Computed values

compound, space group, system, functional, CV per unit volume [MJ/(m³ K)]
Cd2Os(CN)6, P-31m, at 300 K, r²SCAN, 1.88
PaOCl₂, "Pbam, No. 55", at 300 K, r²SCAN, 1.60